DFT results

* Sr5Ca in Pmmn, #59: r2SCAN energy above hull 16 meV/atom, cohesive energy 1.83 eV/atom, states at Fermi level 0.87 per eV per atom, unenhanced Sommerfeld coefficient 12.30 mJ/(mol K²), density 2.43 g/cm³
* Mn3CoSb5 in Cmc21: PET-OMat, harmonic, on a structure that the potential relaxed and DFT didn't ratio of the lowest phonon gap's upper edge to its lower (1 if there is no gap) by a learned potential 1, zero-point energy by a learned potential 26.3 meV per atom, vibrational entropy at 298 K by a learned potential 337.5 J/(mol K)
* Ti2CdC MAX phase: r2SCAN vibrational entropy (50 K) 8.4 J/(mol K), vibrational entropy (100 K) 28.0 J/(mol K), vibrational entropy (200 K) 65.6 J/(mol K), vibrational entropy (298 K) 95.6 J/(mol K), vibrational entropy (600 K) 157.6 J/(mol K), vibrational entropy (1000 K) 206.4 J/(mol K)
* SrGdFe4C4 in P4/mmm: r2SCAN energy above hull 151 meV/atom, cohesive energy 5.49 eV/atom, states at Fermi level 0.44 per eV per atom, unenhanced Sommerfeld coefficient 10.4 mJ/(mol K²), density 7.07 g/cm³
* BaMg4Ag2Au in R-3m, #166: r2SCAN energy above hull 99 meV/atom, cohesive energy 2.51 eV/atom, states at Fermi level 0.52 per eV per atom, unenhanced Sommerfeld coefficient 9.68 mJ/(mol K²), density 5.48 g/cm³, formation energy with spin-orbit coupling -0.256 eV/atom
* Mg2AgN in Cmcm, #63: r2SCAN energy above hull 152 meV/atom, cohesive energy 3.25 eV/atom, states at Fermi level 0.20 per eV per atom, unenhanced Sommerfeld coefficient 1.84 mJ/(mol K²), density 4.76 g/cm³
* Cs4Pa3O10 in I4/mmm: r2SCAN isochoric heat capacity (50 K) 110 J/(mol K), isochoric heat capacity (100 K) 226 J/(mol K), isochoric heat capacity (200 K) 338 J/(mol K), isochoric heat capacity (298 K) 377 J/(mol K), isochoric heat capacity (600 K) 411 J/(mol K), isochoric heat capacity (1000 K) 420 J/(mol K)
* ZrNb4Mo5 in P4/mmm, #123: r2SCAN energy above hull 47 meV/atom, cohesive energy 6.04 eV/atom, states at Fermi level 0.77 per eV per atom, unenhanced Sommerfeld coefficient 18.0 mJ/(mol K²), density 9.20 g/cm³
* Rb2Ni3S4 in Fmmm: r2SCAN isochoric heat capacity (50 K) 64.8 J/(mol K), isochoric heat capacity (100 K) 123.3 J/(mol K), isochoric heat capacity (200 K) 183.6 J/(mol K), isochoric heat capacity (298 K) 203.4 J/(mol K), isochoric heat capacity (600 K) 218.7 J/(mol K), isochoric heat capacity (1000 K) 222.3 J/(mol K)
* HfB in Cmcm: r2SCAN energy above hull 25 meV/atom, cohesive energy 7.05 eV/atom, states at Fermi level 0.39 per eV per atom, unenhanced Sommerfeld coefficient 1.86 mJ/(mol K²), density 12.18 g/cm³, formation energy with spin-orbit coupling -0.780 eV/atom; vs experiment: HfB (cubic, Fm-3m): density = 12.8 g/cm³ (theoretical density); HfB (phase not stated): formation enthalpy = -47 kcal/mol (298 K)
* Ca3GaN3 in Cmcm, #63: r2SCAN vibrational entropy (50 K) 7.0 J/(mol K), vibrational entropy (100 K) 35.0 J/(mol K), vibrational entropy (200 K) 99.4 J/(mol K), vibrational entropy (298 K) 151.9 J/(mol K), vibrational entropy (600 K) 261.8 J/(mol K), vibrational entropy (1000 K) 347.9 J/(mol K)
* Gd2Ti3Ge4 in Pnma: r2SCAN energy above hull 0.0 meV/atom, cohesive energy 5.03 eV/atom, states at Fermi level 0.50 per eV per atom, unenhanced Sommerfeld coefficient 10.53 mJ/(mol K²), density 7.25 g/cm³
* Rb3Mn2S4 in C2/c, #15: r2SCAN+rVV10 energy above hull 32 meV/atom, cohesive energy 3.66 eV/atom, states at Fermi level 0.37 per eV per atom, unenhanced Sommerfeld coefficient 7.83 mJ/(mol K²), density 3.29 g/cm³
* ZrRuSi in P-62m: PBEsol+DMFT electronic heat capacity coefficient γ 3.444 mJ/(mol K²)
* Ca4Al6O12Te in I-43m: r2SCAN, harmonic, at constant volume harmonic heat capacity at 298 K by r2SCAN 407 J/(mol K)
* Nb2O5 in P21/m: r2SCAN+rVV10 isochoric heat capacity (50 K) 16.8 J/(mol K), isochoric heat capacity (100 K) 52.5 J/(mol K), isochoric heat capacity (200 K) 102.9 J/(mol K), isochoric heat capacity (298 K) 128.8 J/(mol K), isochoric heat capacity (600 K) 158.9 J/(mol K), isochoric heat capacity (1000 K) 168.7 J/(mol K); vs experiment: Nb2O5 (phase not stated): heat capacity = 133.5 J/(mol K)